Zr4SnC2As in Amm2 | PBEsol | volume of the unit cell: 269.5 Å³ | number of atoms in the cell: 16 | volume per atom: 16.84 Å³